Calculated properties

tetragonal AgCoPO4 in I-4; r²SCAN+U; 2p orbital population per O atom (occupied states): 5.1; centre of gravity of the occupied O 2p states with respect to the top of the valence band: -4.20 eV